According to HSE, PtNi3La4O10 in P-1, no. 2 (-2% biaxial strain parallel to (001)) has a maximum first-shell Ni–neighbour separation r_max of 2.131 Å and a strain along the (001) plane normal of 2.180 %.